Simulation summary

Ba$_{2}$BiBr [R-3m], gap: own, wavelength: 2000, thickness: 500
functional: r2SCAN+rVV10
birefringence at 2000 nm: 0.052